First-principles data

Calculations on SnPbCSi (#6) (2/2 superlattice) with r2SCAN yield a mean distance from Sn to its 4 nearest neighbours of 2.413 Å and a mean distance from Pb to its 4 nearest neighbours of 2.503 Å.